Computed values

* Ba2MnMoO6 [R-3m]: r²SCAN+U E_hull 52 meV per atom, ρ 6.06 g/cm3
* LaSc5Al3 [P63/mcm, no. 193]: r²SCAN absorption cross section per unit volume of a small sphere in water from 400 to 700 nm 17 μm²/μm³, absorption cross section per unit volume of a small sphere in water from 700 to 1350 nm 5.8 μm²/μm³
* Sc4Zr3O12 [P-1], at 600 K: r²SCAN lattice thermal conductivity 2.3 W m⁻¹ K⁻¹, isotopically pure lattice thermal conductivity 2.3 W m⁻¹ K⁻¹, lattice thermal conductivity at a grain size of 100 nm 2.1 W m⁻¹ K⁻¹, phonon thermal diffusivity Dph 0.70 mm²/s, constant-volume volumetric heat capacity ρc_v 3.27 MJ/(m³ K), Cv-weighted anharmonic phonon linewidth as % of frequency 7.7
* Ni2NbBO6 [Pnma]: r²SCAN+U mean vibrational wavenumber of the Ni sublattice 227 cm⁻¹, mean vibrational wavenumber of the Nb sublattice 260 cm⁻¹, mean vibrational wavenumber of the B sublattice 792 cm⁻¹, mean vibrational wavenumber of the O sublattice 500 cm⁻¹
* CdZn4Te5 [I-4m2]: r²SCAN+rVV10 shear modulus μ 22 GPa, elastic modulus (E) 57 GPa
* CsK5Ru2O9 [Pnma]: r²SCAN computed lowest direct bandgap 0.73 eV
* NiPtTe2 [R3m, no. 160]: r²SCAN+rVV10 dNN(Ni–Te) 2.48 Å, dNN(Ni–Pt) 2.59 Å, dNN(Pt–Te) 2.61 Å
* Y3Fe6CoNi2 [R-3m, no. 166]: r²SCAN Y 4d PDOS at EF (states/eV/Y atom) 0.35, Fe 3d PDOS at EF (states/eV/Fe atom) 0.56, Co 3d PDOS at EF (states/eV/Co atom) 0.21, Ni 3d PDOS at EF (states/eV/Ni atom) 0.39
* NaLi2Np3S6 [C2/m, no. 12]: r²SCAN shifted to the HSE06 gap computed absorption onset energy minus bandgap 0.31 eV, optical absorption edge at 10 μm⁻¹ (direct transitions only) 1.56 eV, 589 nm absorption coefficient due to k-conserving transitions 30 per μm, ideal PCE at 0.5 μm absorber thickness (direct transitions only) 20.7 %
* Pt12Cu3Al [P4/mmm, no. 123]: r²SCAN imaginary part of the dielectric constant due to interband transitions at 3 eV 11, imaginary part of the dielectric constant due to interband transitions at 5 eV 4.7
* Hf3CuAl3Si2 [P-62m, no. 189]: r²SCAN dNN(Cu–Al) 2.50 Å, dNN(Al–Si) 2.57 Å, dNN(Hf–Cu) 2.65 Å
* antifluorite Mg2Ge, germanium-site nitrogen (NGe): r²SCAN with HSE06 band edges unpaired electron count at charge +1 0.00, unpaired electron count at charge 0 1
* Zr2Ni3RhSi4 [P-4m2, no. 115]: r²SCAN Zr 4d electron count per atom (filled states) 3.2, EF-referenced center of mass of the occupied Zr 4d partial DOS -2.72 eV, Ni 3d electron count per atom (filled states) 8.9, EF-referenced center of mass of the occupied Ni 3d partial DOS -2.98 eV, Rh 4d electron count per atom (filled states) 8.4, EF-referenced center of mass of the occupied Rh 4d partial DOS -3.65 eV
* Li2Be2PAs [P-6m2, no. 187]: HSE computed E_gap 1.92 eV
* In6Sn5 [C2/m, no. 12]: r²SCAN computed E_gap 0.00 eV
* BaAs2O6 [C2/c, no. 15], native barium interstitial (Ba(i)): HSE (remark: further charges may be stable) E(+2/0) - E_VBM 3.01 eV, E_CBM - E(+2/0) 2.00 eV